First-principles data

formula  symmetry  theory  nearest neighbours (F–F) [Å]  nearest neighbours (Cd–F) [Å]
CdF4  C2/m, #12  r²SCAN+rVV10  1.42  2.24